Calculated properties

According to DFT-r2SCAN, Cd2SiO4 (Fddd) has a mean Bader basin volume V_Bader of Cd of 14.7 Å^3, a mean Bader basin volume V_Bader of Si of 2.8 Å^3 and a mean Bader basin volume V_Bader of O of 13.8 Å^3.

At the DFT-r2SCAN level, MgNi2Ga (Fm-3m) shows a mean Bader basin volume V_Bader of Mg of 4.9 Å^3, a mean Bader basin volume V_Bader of Ni of 15.3 Å^3 and a mean Bader basin volume V_Bader of Ga of 14.5 Å^3.

According to DFT-r2SCAN, the lanthanum palladium gallium phosphide La2Pd4GaP3 (P-4m2, #115) has a mean Bader basin volume V_Bader of La of 20.7 Å^3, a mean Bader basin volume V_Bader of Pd of 18.1 Å^3, a mean Bader basin volume V_Bader of Ga of 14.7 Å^3 and a mean Bader basin volume V_Bader of P of 18.0 Å^3.

According to DFT-r2SCAN, Y6Ag5Ge (Cmmm) has a mean Bader basin volume V_Bader of Y of 17.0 Å^3, a mean Bader basin volume V_Bader of Ag of 29.8 Å^3 and a mean Bader basin volume V_Bader of Ge of 32.3 Å^3.

At the DFT-r2SCAN level, intermetallic LiBaIn (I4/mmm, #139) shows a mean Bader basin volume V_Bader of Li of 4.5 Å^3, a mean Bader basin volume V_Bader of Ba of 36.2 Å^3 and a mean Bader basin volume V_Bader of In of 60.1 Å^3.

According to r2SCAN+U, Ra4LuMn3O12 (R-3m) has a mean Bader basin volume V_Bader of Ra of 24.9 Å^3, a mean Bader basin volume V_Bader of Lu of 11.3 Å^3, a mean Bader basin volume V_Bader of Mn of 6.6 Å^3 and a mean Bader basin volume V_Bader of O of 12.8 Å^3.

At the r2SCAN+U+rVV10 level, Cs3NiCl5 (P-1) shows a mean Bader basin volume V_Bader of Cs of 37.4 Å^3, a mean Bader basin volume V_Bader of Ni of 12.7 Å^3 and a mean Bader basin volume V_Bader of Cl of 34.5 Å^3.

According to DFT-r2SCAN, intermetallic MnIr7 (Fm-3m, #225) has a mean Bader basin volume V_Bader of Mn of 8.9 Å^3 and a mean Bader basin volume V_Bader of Ir of 14.8 Å^3.

According to DFT-r2SCAN, the tantalum vanadium carbide TaVC2 (R-3m, #166) has a mean Bader basin volume V_Bader of Ta of 10.3 Å^3, a mean Bader basin volume V_Bader of V of 7.8 Å^3 and a mean Bader basin volume V_Bader of C of 11.2 Å^3.

According to DFT-r2SCAN, intermetallic AcCu2Al (R-3m, #166) has a mean Bader basin volume V_Bader of Ac of 28.7 Å^3, a mean Bader basin volume V_Bader of Cu of 20.9 Å^3 and a mean Bader basin volume V_Bader of Al of 14.2 Å^3.

According to DFT-r2SCAN, Nb2CAs MAX phase has a mean Bader basin volume V_Bader of Nb of 12.5 Å^3, a mean Bader basin volume V_Bader of C of 12.0 Å^3 and a mean Bader basin volume V_Bader of As of 20.5 Å^3.

At the DFT-r2SCAN level, intermetallic RbPt3 (Pmmn, #59) shows a mean Bader basin volume V_Bader of Rb of 30.9 Å^3 and a mean Bader basin volume V_Bader of Pt of 25.3 Å^3.